Simulation summary

* Cu2BeSiTe4 (space group I-4, tetragonal), neutral Si vacancy, Si-rich: r²SCAN+rVV10 E_form 1.7 eV
* TiMo2Mn (space group F-43m, cubic), neutral Ti antisite on the Mn site, 32-site supercell, all Δμ = 0 relative to the elemental phases: mBEEF E_form -0.4 eV